Compound & Symmetry & Theory & Formation energy [eV/atom] \\
\hline
orthorhombic Pd5Cu2Ga & Pbam & DFT (r2SCAN) & -0.33 \\
TaWMo4CoIr & Pmm2 & MACE-MPA-0 (machine-learned potential) & -0.06 \\
tetragonal Ba2IrZnN & P4/mmm & optPBE-vdW & -0.54 \\
cubic Sc2WH6 & Fm-3m & DFT (r2SCAN) & -0.46 \\